a GaAs/AlAs1−xPx (x = 0.3125) heterostructure, coherently strained to (110)-oriented GaAs was studied in HSE06+SOC, where its electron barrier from GaAs into AlAs0.6875P0.3125 equals -0.008 eV, its hole barrier from GaAs into AlAs0.6875P0.3125 equals 0.686 eV, its calculated Eg(GaAs) equals 1.304 eV and its calculated Eg(AlAs0.6875P0.3125) equals 1.983 eV.